Simulation summary

In5GaNAs5 (space group Cm) by PET-OMat-S (machine-learned potential) → cell volume 624.5 Å³, number of atoms in the cell 24, volume per atom 26.02 Å³